ZrRhPdAl (F-43m, #216) | r2SCAN | interband ε2 (0.5 eV) 62 | interband ε2 (0.75 eV) 45 | interband ε2 (1 eV) 34 | interband ε2 (1.25 eV) 15 | interband ε2 (1.5 eV) 12 | interband ε2 (2 eV) 9.7
MgCu2Ag (Pmmn) | r2SCAN | interband ε2 (3 eV) 5.1 | interband ε2 (5 eV) 3.3
Ba3Ga2Si3 (Cmcm) | r2SCAN | interband ε2 (0.5 eV) 42 | interband ε2 (0.75 eV) 27 | interband ε2 (1 eV) 17 | interband ε2 (1.25 eV) 13 | interband ε2 (1.5 eV) 13 | interband ε2 (2 eV) 12
TiPd6Cu (P4/mmm, #123) | r2SCAN | interband ε2 (0.5 eV) 52 | interband ε2 (0.75 eV) 55 | interband ε2 (1 eV) 42 | interband ε2 (1.25 eV) 30 | interband ε2 (1.5 eV) 41 | interband ε2 (2 eV) 43
ordered Ta0.5Nb0.5Mo (Fm-3m, #225) | r2SCAN | interband ε2 (3 eV) 22 | interband ε2 (5 eV) 18
Zr2Ni2Pd (P4/mbm, #127) | r2SCAN | interband ε2 (3 eV) 18 | interband ε2 (5 eV) 9.2
Hf3Ni2PdAl3 (P-62m, #189) | r2SCAN | interband ε2 (0.5 eV) 9.7 | interband ε2 (0.75 eV) 38 | interband ε2 (1 eV) 30 | interband ε2 (1.25 eV) 25 | interband ε2 (1.5 eV) 27 | interband ε2 (2 eV) 31
Ba3In2Sn7 (R-3m) | r2SCAN | interband ε2 (0.5 eV) 135 | interband ε2 (0.75 eV) 114 | interband ε2 (1 eV) 66 | interband ε2 (1.25 eV) 43 | interband ε2 (1.5 eV) 29 | interband ε2 (2 eV) 18
Ba4Cu3Zn (Pmm2, #25) | r2SCAN | interband ε2 (0.5 eV) 50 | interband ε2 (0.75 eV) 48 | interband ε2 (1 eV) 26 | interband ε2 (1.25 eV) 20 | interband ε2 (1.5 eV) 19 | interband ε2 (2 eV) 10
HfRu5Al4 (P4/mmm, #123) | r2SCAN | interband ε2 (3 eV) 13 | interband ε2 (5 eV) 9.0
Zn4Al3 (P-1, #2) | r2SCAN | interband ε2 (3 eV) 10 | interband ε2 (5 eV) 1.4
Ca2Rh5AlB2 (P4/mbm, #127) | r2SCAN | interband ε2 (3 eV) 11 | interband ε2 (5 eV) 6.7
Mg5Au2Sn2 (Cmce, #64) | r2SCAN | interband ε2 (0.5 eV) 134 | interband ε2 (0.75 eV) 78 | interband ε2 (1 eV) 61 | interband ε2 (1.25 eV) 54 | interband ε2 (1.5 eV) 39 | interband ε2 (2 eV) 24
Hf2BiSb (P4mm, #99) | r2SCAN | interband ε2 (3 eV) 15 | interband ε2 (5 eV) 12
CoNi (R-3m, #166) | r2SCAN | interband ε2 (0.5 eV) 25 | interband ε2 (0.75 eV) 32 | interband ε2 (1 eV) 39 | interband ε2 (1.25 eV) 27 | interband ε2 (1.5 eV) 29 | interband ε2 (2 eV) 21
Ti3InAl2 (P4/mmm, #123) | r2SCAN | interband ε2 (0.5 eV) 41 | interband ε2 (0.75 eV) 39 | interband ε2 (1 eV) 26 | interband ε2 (1.25 eV) 21 | interband ε2 (1.5 eV) 19 | interband ε2 (2 eV) 17
CoPd2Cu (R-3m, #166) | r2SCAN | interband ε2 (0.5 eV) 47 | interband ε2 (0.75 eV) 44 | interband ε2 (1 eV) 40 | interband ε2 (1.25 eV) 32 | interband ε2 (1.5 eV) 26 | interband ε2 (2 eV) 21
YFe5 (F-43m, #216) | r2SCAN | interband ε2 (3 eV) 14 | interband ε2 (5 eV) 6.5
V7Co (I4/mmm, #139) | r2SCAN | interband ε2 (0.5 eV) 117 | interband ε2 (0.75 eV) 103 | interband ε2 (1 eV) 63 | interband ε2 (1.25 eV) 41 | interband ε2 (1.5 eV) 36 | interband ε2 (2 eV) 28
HfPdIn5 (P4/mmm, #123) | r2SCAN | interband ε2 (3 eV) 16 | interband ε2 (5 eV) 6.0
ErAl2 (Fd-3m, #227) | r2SCAN | interband ε2 (3 eV) 16 | interband ε2 (5 eV) 7.0
La2Au3GaAl4 (P-4m2) | r2SCAN | interband ε2 (0.5 eV) 55 | interband ε2 (0.75 eV) 34 | interband ε2 (1 eV) 24 | interband ε2 (1.25 eV) 20 | interband ε2 (1.5 eV) 21 | interband ε2 (2 eV) 15
Sc8Ge3Se4S (R-3m, #166) | r2SCAN | interband ε2 (3 eV) 8.9 | interband ε2 (5 eV) 7.3
BaLaPt2Sb2 (P-3m1) | r2SCAN+rVV10 | interband ε2 (0.5 eV) 17 | interband ε2 (0.75 eV) 19 | interband ε2 (1 eV) 16 | interband ε2 (1.25 eV) 22 | interband ε2 (1.5 eV) 18 | interband ε2 (2 eV) 9.0